Task: estimate the PBEsol result for Mg₂Zn₆S₅Se₃ in P3m1.
Answer: min. optical phonon freq. at Γ (imag. as negative) 24.13 cm⁻¹, average lattice thermal conductivity at 300 K 9.428 W/m·K, κ_L perpendicular to c at 300 K 11.11 W/m·K, lattice contribution to the c-axis thermal conductivity at 300 K 6.057 W/m·K and directionally averaged lattice thermal conductivity at 300 K without isotope scattering 9.863 W/m·K